Calculated properties

formula & symmetry & system & method & cleavage energy per unit area [meV Å⁻²] & directionally averaged tensile surface stress [N/m] \\
\hline
InTe2Se & P21/m, monoclinic & (001) surface plane, Te-terminated, with Te and In beneath & r²SCAN+rVV10 & 25.9 & 0.1 \\
Mn2TaS6 & C2/m, monoclinic & (10-1) surface plane, terminated by 2 S, with 4 S beneath & r²SCAN+rVV10 & 20.4 & 0.1 \\